MgCdZn2Se4 (R3m) / MACE-MPA-0 (machine-learned potential) / conventional cell volume (hexagonal axes): 628.0 Å³ / number of formula units Z: 3 / volume per atom: 26.17 Å³
CdRb$_{2}$F$_{4}$ (I4/mmm) / DFT-PBEsol / conventional cell volume: 269.9 Å³ / number of formula units Z: 2